DFT results

L12 Ni3Mn was studied in PBE, where its net moment per formula unit equals 4.66 μB.
Within r2SCAN, rubidium indium diselenide in No. 15 is found to have a net moment per formula unit of 0.00 μB.
the potassium iron oxide K6Fe2O5 in No. 8 was studied in PBEsol, where its net moment per formula unit equals 0.00 μB.
Within PBEsol+SOC, CoNiAgAl3 intermetallic in No. 99 is found to have a net moment per formula unit of 0.47 μB.
FeRuAl2 in I4/mmm was studied in r2SCAN, where its net moment per formula unit equals 0.00 μB.
Within r2SCAN, laflammeite (Pd3Pb2S2) is found to have a net moment per formula unit of 0.00 μB.
CuFe3O2F6 in No. 14 was studied in r2SCAN, where its net moment per formula unit equals 0.00 μB.
FeGa5 intermetallic in No. 140 was studied in LDA, where its net moment per formula unit equals 0.69 μB.